DFT results

Calculations on V3MoC in C2/m with GGA-PBEsol yield a density of 7.16 g/cm³, an energy above competing phases of 69 meV/atom and a states at Fermi level of 0.55 per eV per atom.